Calculated properties

K3Cr11S18 (C2/m), at 300 K
functional: DFT-r2SCAN
frequency ω at which the normalized cumulative κ_L of 100 nm grains reaches 50%: 103 1/cm
frequency ω at which the normalized cumulative κ_L of 100 nm grains reaches 90%: 195 1/cm

Sr2MnZrS5 (Cmc21), at 300 K
functional: DFT-r2SCAN
frequency ω at which the normalized cumulative κ_L of 100 nm grains reaches 50%: 60 1/cm
frequency ω at which the normalized cumulative κ_L of 100 nm grains reaches 90%: 157 1/cm

palladium diselenide (PdSe2) (#14), 600 K
functional: r2SCAN+rVV10
frequency ω at which the normalized cumulative κ_L of 100 nm grains reaches 50%: 57 1/cm
frequency ω at which the normalized cumulative κ_L of 100 nm grains reaches 90%: 173 1/cm

LaVO4 (P21/c), at 600 K
functional: DFT-r2SCAN
frequency ω at which the normalized cumulative κ_L of 100 nm grains reaches 50%: 60 1/cm
frequency ω at which the normalized cumulative κ_L of 100 nm grains reaches 90%: 402 1/cm

BaSiAs2 (#122), 300 K
functional: r2SCAN+rVV10
frequency ω at which the normalized cumulative κ_L of 100 nm grains reaches 50%: 63 1/cm
frequency ω at which the normalized cumulative κ_L of 100 nm grains reaches 90%: 155 1/cm

CrGaCu2O4 (#164), 300 K
functional: r2SCAN+U
frequency ω at which the normalized cumulative κ_L of 100 nm grains reaches 50%: 143 1/cm
frequency ω at which the normalized cumulative κ_L of 100 nm grains reaches 90%: 300 1/cm

TbNaO2 (#141), 600 K
functional: DFT-r2SCAN
frequency ω at which the normalized cumulative κ_L of 100 nm grains reaches 50%: 84 1/cm
frequency ω at which the normalized cumulative κ_L of 100 nm grains reaches 90%: 326 1/cm

CrAlPdO6 (#102), 600 K
functional: DFT-r2SCAN
frequency ω at which the normalized cumulative κ_L of 100 nm grains reaches 50%: 128 1/cm
frequency ω at which the normalized cumulative κ_L of 100 nm grains reaches 90%: 303 1/cm